Compound	Space group	Functional	Result
rhombohedral Ba2PtCu	R3m	PET-OMat-S (machine-learned potential)	V/N 37.6 A^3/atom
tetragonal Ta5Mn4Rh	P4/mmm	r2SCAN+rVV10	electronic DOS in a window of about ±0.2 eV centered on the Fermi energy 0.583 states/eV per atom